{"formula": "rhombohedral silver aluminium sulfide (AgAlS2)", "sg": "R3m", "xc": "r2SCAN", "total energy with respect to the R-3m structure [meV atom⁻¹]": 34.99}